DFT results

Compound  Symmetry  Theory  Volume of the unit cell [Å³]  Number of formula units Z
cubic Zn₄SeS₃  P4̄3m  Stillinger-Weber (force field)  166.5  1